{"formula": "TaGaSCl4", "sg": "C2", "xc": "rVV10", "cell volume V [Å³]": 363.0, "number of formula units Z": 2}
{"formula": "Nb4Se3", "sg": "R-3m", "xc": "PET-OMat-S (machine-learned potential)", "unit cell volume (hexagonal axes) [Å³]": 396.3, "number of atoms in the cell": 21}
{"formula": "InAl2Ga2BP6", "sg": "Cm", "xc": "MACE-MPA-0 (machine-learned potential)", "volume of the conventional unit cell (24 atoms) [Å³]": 485.7}
{"formula": "LiCuMg10Zn16Te27", "sg": "R3m", "xc": "r²SCAN", "unit cell volume (hexagonal axes, 165 atoms) [Å³]": 4925}